vanadium diantimonide (I4/mcm, No. 140)
functional: r²SCAN
colour CIELAB (L*): 79
colour CIELAB (a*): -1
colour CIELAB (b*): -2
colour CIELAB (C*): 2